DFT results

Crystal & Symmetry & Functional & Result \\
\hline
Ca2Pd4Ga5 & Fmmm & r2SCAN meta-GGA & 4d orbital population per Pd atom (occupied states) 9.3; occupied Pd 4d band centre relative to EF -3.35 eV; 4s orbital population per Ga atom (occupied states) 1.1; occupied Ga 4s band centre relative to EF -6.75 eV; 4p orbital population per Ga atom (occupied states) 2.4; occupied Ga 4p band centre relative to EF -3.23 eV \\
Y2Rh5B4 & Fmmm & r2SCAN meta-GGA & 4d orbital population per Y atom (occupied states) 1.9; occupied Y 4d band centre relative to EF -3.21 eV; 4d orbital population per Rh atom (occupied states) 8.1; occupied Rh 4d band centre relative to EF -3.85 eV; 2p orbital population per B atom (occupied states) 2.4; occupied B 2p band centre relative to EF -4.43 eV \\
Ca3Sn2S7 & Pbam & r2SCAN meta-GGA & 5s orbital population per Sn atom (occupied states) 1.2; tin 5s band centre (filled states only, valence band top at zero) -8.16 eV; 5p orbital population per Sn atom (occupied states) 2.0; 3p orbital population per S atom (occupied states) 4.9; sulfur 3p band centre (filled states only, valence band top at zero) -1.89 eV \\
SrAcAgS3 & Cmcm & r²SCAN+rVV10 & 4d orbital population per Ag atom (occupied states) 9.8; silver 4d band centre (filled states only, valence band top at zero) -3.57 eV; 6d orbital population per Ac atom (occupied states) 1.9; 5f orbital population per Ac atom (occupied states) 0.5; actinium 5f band centre (filled states only, valence band top at zero) -2.43 eV; 3p orbital population per S atom (occupied states) 4.9 \\